PtPdGe2Si2 in R-3m by PBEsol => unit-cell volume (hexagonal axes) 305.6 Å³, number of formula units Z 3
HfZrMoN2 in R3m by MS0 => unit-cell volume (hexagonal axes, 15 atoms) 194.1 Å³
YFeAsO6 in P312 by r²SCAN+U+rVV10 => unit-cell volume (9 atoms) 99.36 Å³, volume per atom 11.04 Å³
calcium orthostannate in Pbam by r2SCAN => unit-cell volume 182.3 Å³, number of formula units Z 2
KBaHfNbO6 in F-43m by PBEsol => unit-cell volume (40 atoms) 539.9 Å³
Ca3CuAl3Si2 in P-62m by MACE-MPA-0 (machine-learned potential) => unit-cell volume 178.5 Å³, number of formula units Z 1, volume per atom 19.84 Å³
LiIrSn2O6 in R3 by vdW-DF3-opt1 => unit-cell volume (hexagonal axes, 30 atoms) 342.9 Å³
rutile TiO2 in P42/mnm by PBEsol => unit-cell volume 62.11 Å³, number of atoms in the cell 6
CdZnS2 in P3m1 by PBEsol => unit-cell volume 261.9 Å³, number of atoms in the cell 12, volume per atom 21.82 Å³
SrY3Rh8 in R3m by r2SCAN => unit-cell volume (hexagonal axes) 643.3 Å³, number of atoms in the cell 36
VWIrCu in Pmmm by PBEsol => unit-cell volume 53.66 Å³, number of atoms in the cell 4, volume per atom 13.42 Å³
Pb2SSe in P3m1 by PBEsol => unit-cell volume 132.7 Å³, number of atoms in the cell 4, volume per atom 33.18 Å³
Ta2TiAlN2 in P4/nmm by PET-MAD-S 1.6 (machine-learned potential) => unit-cell volume 146.9 Å³, number of atoms in the cell 12, volume per atom 12.24 Å³
WMoIrRu in Pmmm by PET-OMat-S (machine-learned potential) => unit-cell volume (4 atoms) 59.98 Å³
TlBaAsO4 in P212121 by HSEsol => unit-cell volume 475.2 Å³, number of formula units Z 4, volume per atom 16.97 Å³
C14H12CoN4O2 in C2/c by r²SCAN+rVV10 => unit-cell volume 1337 Å³, number of atoms in the cell 132
In2S3 in Imm2 by HSE06 => unit-cell volume (Z = 2) 272.9 Å³
delta-hafnium nitride by PBE => unit-cell volume 92.63 Å³, number of formula units Z 4
MoGeO4 in Cmmm by LDA => unit-cell volume (Z = 2) 119.8 Å³
CrMn6SnN2 in P4/mmm by r2SCAN => unit-cell volume (Z = 1) 131.7 Å³
Sn3NbGa2N2 in P3m1 by HISS => unit-cell volume 153.8 Å³, number of formula units Z 1
Sr2Pd6Sn in C2/m by BLYP => unit-cell volume 396.6 Å³, number of formula units Z 2
VCo3 in Fm-3m by r2SCAN => unit-cell volume (16 atoms) 183.2 Å³
MnSn2 in I4/mcm by r2SCAN => unit-cell volume (12 atoms) 253.9 Å³
Hf3NiZn3Ga2 in P-62m by r2SCAN => unit-cell volume (9 atoms) 144.1 Å³, volume per atom 16.01 Å³
WMo in Cmmm by r2SCAN => unit-cell volume 63.12 Å³, number of formula units Z 2
HfNiBi2 in P3m1 by LDA => unit-cell volume (Z = 1) 95.88 Å³
TiAg6Al5 in Cmmm by r2SCAN => unit-cell volume 394.8 Å³, number of atoms in the cell 24
Ta2Ti2GeSi in P4mm by r2SCAN => unit-cell volume (6 atoms) 94.91 Å³, volume per atom 15.82 Å³
strontium cyanamide in I4/mcm by HSEsol => unit-cell volume 216.3 Å³, number of atoms in the cell 16
K2Bi2Ta2WO12 in Pc by r2SCAN => unit-cell volume 511.5 Å³, number of formula units Z 2
Hg3SeTe2 in Imm2 by r2SCAN => unit-cell volume 401.2 Å³, number of formula units Z 2